| compound | symmetry | functional | remark | result |
|---|---|---|---|---|
| Te5Zr | No. 8 | r2SCAN + SOC | The undoped crystal's own electrons and holes change the coefficient by 10 μV/K or more up to 10¹⁸ per cm³ at 300 K, up to 10¹⁹ at 600 K and up to 10²⁰ at 900 K, and the second set's often at heavier doping and lower temperature too. Those values hang on the gap, and on giving electrons and holes the same relaxation time. r2SCAN usually makes a gap too narrow. HSE06 gives these bands a gap of 0.29 eV | intrinsic thermopower along the most conductive direction at 300 K 61 μV/K; intrinsic thermopower along the most conductive direction at 600 K 38 μV/K; intrinsic thermopower along the most conductive direction at 900 K 18 μV/K; thermopower S at 300 K (undoped, direction of second-highest electrical conductivity) 46 μV/K; thermopower S at 600 K (undoped, direction of second-highest electrical conductivity) 2 μV/K; thermopower S at 900 K (undoped, direction of second-highest electrical conductivity) 2 μV/K |
| Ca2LaAgSe4 | P2/m | r2SCAN + SOC | The undoped crystal's own electrons and holes change the coefficient by 10 μV/K or more up to 10¹⁸ per cm³ at 900 K, and the second set's often at heavier doping and lower temperature too. Those values hang on the gap, and on giving electrons and holes the same relaxation time. r2SCAN usually makes a gap too narrow. HSE06 gives these bands a gap of 1.75 eV | Seebeck coefficient S of the undoped material at 900 K -384 μV/K |
| Fddd Ag2SeO4(001) on P-3m1 PtS2(0001) | - | r2SCAN+rVV10 | - | W_sep 0.519 J/m²; shortest interatomic distance across the interface 2.68 Å; interface dipole potential 0.795 eV |
| Se5Sn3Te | No. 156 | BEEF-vdW | - | formation enthalpy -0.28 eV per atom |